Simulation summary

Calculations on NaTaWN4 (space group Pnma, #62) with PET-MAD, harmonic, at constant volume, on a structure that the potential relaxed and DFT didn't yield a MLIP harmonic C_V(298 K) of 128.8 J/(mol K).